Calculated properties

Q: What does HSE06 give for zircon-type LuO4V [I4_1/amd, #141]?
A: The total magnetic moment per atom is 0.00 μB/atom.

Task: estimate the HSE06 result for L10-ordered GaMn (remark: not the ground state).
Answer: total magnetic moment per atom 0.00 μB/atom

Q: What does r2SCAN give for MnPtZn4 [Cmmm, #65]?
A: The total magnetic moment per atom is 0.00 μB/atom.

Q: What does r2SCAN give for Zr3TaC4 [Pm-3m]?
A: The total magnetic moment per atom is 0.00 μB/atom.

Task: estimate the r²SCAN+U result for GaCrMoO6 [P42nm].
Answer: total magnetic moment per atom 0.00 μB/atom

Task: estimate the r²SCAN+rVV10 result for Co7Ge6Sc4 [Im-3m, #229].
Answer: total magnetic moment per atom 0.00 μB/atom

Task: estimate the HSE06 result for AgCo [P4/nmm, #129].
Answer: total magnetic moment per atom 1.00 μB/atom

Task: estimate the r²SCAN+rVV10 result for Ba2FN [R-3m, #166].
Answer: total magnetic moment per atom 0.00 μB/atom

Q: What does PBEsol give for Co7W [I4/mmm, #139]?
A: The total magnetic moment per atom is 0.89 μB/atom.

Q: What does r2SCAN give for Ag16ZnGa6B8PoS32 [I-4]?
A: The total magnetic moment per atom is 0.00 μB/atom.

Task: estimate the r2SCAN result for Ti6TlSn [Pm-3].
Answer: total magnetic moment per atom 0.85 μB/atom

Task: estimate the r²SCAN+U result for C2CaNiO6 [R-3, #148].
Answer: total magnetic moment per atom 0.20 μB/atom